At the HSE06 hybrid DFT level, Hf2SnSiO8 in #35 shows a calculated band gap E_g of 4.81 eV.
According to r2SCAN meta-GGA, Nb5N6 in Cmmm has a calculated band gap E_g of 0.00 eV.
At the HSE06 hybrid DFT level, a (110)-oriented MgSc5Zn4 surface in #123 (slab thickness = 9.3 Å) shows a calculated band gap E_g of 0.00 eV.
According to HSE06 hybrid DFT, DyAg5F8 in #82 (remark: 4f levels left out) has a calculated band gap E_g of 2.56 eV.
According to HSE06 hybrid DFT, Zn3Mn9O16 in #115 has a calculated band gap E_g of 2.78 eV.
According to HSEsol, TaZn7 in #225 (+3% uniaxial strain parallel to [111]) has a calculated band gap E_g of 0.00 eV.
According to r²SCAN+U, Li2Cr(PO4)2 in #9 has a calculated band gap E_g of 0.29 eV.
At the HSE06 hybrid DFT level, BaRh(BO3)2 in #148 shows a calculated band gap E_g of 1.61 eV.
According to HSE06 hybrid DFT, SrBiO3 in #167 has a calculated band gap E_g of 0.00 eV.
At the HSE06 hybrid DFT level, CuCo2Cr6Se12 in #12 shows a calculated band gap E_g of 0.00 eV.
According to HSE06 hybrid DFT, C30H30N2O16Y2 in #2 has a calculated band gap E_g of 4.39 eV.
At the DFT (PBEsol) level, a (11-20)-oriented MoPd3 surface in #166 (slab thickness = 8.2 Å) shows a calculated band gap E_g of 0.00 eV.